KLa2CuO4 (P-3m1) by r2SCAN+U => highest vibration at Γ, without the longitudinal shift 669 cm⁻¹, share of the strongest infrared line in the strength of all 62 %, strength of the strongest infrared line 3057 km/mol per formula unit, strength per volume of all the infrared lines 33.34 km/mol per Å³, frequency of the strongest infrared line 220 cm⁻¹
CrCl2 (Pnnm) by DFT-r2SCAN => highest vibration at Γ, without the longitudinal shift 343 cm⁻¹, share of the strongest infrared line in the strength of all 57 %, strength of the strongest infrared line 224 km/mol per formula unit, strength per volume of all the infrared lines 5.63 km/mol per Å³, frequency of the strongest infrared line 303 cm⁻¹